First-principles data

NaLa3SnSe3 (space group Pm-3m) | r2SCAN+rVV10 | magnetic moment 0.00 μB per formula unit
ScPd5Te (space group P4/mmm) | r²SCAN | magnetic moment 0.00 μB per formula unit